Computed values

Within r2SCAN+U, NiFeTa4O12 [#65] (temperature: 300 K) is found to have a lattice thermal conductivity within one 100 nm grain (a) of 4.5 W/(m K), a lattice thermal conductivity within one 100 nm grain (b) of 4.7 W/(m K) and a lattice thermal conductivity within one 100 nm grain (c) of 3.9 W/(m K).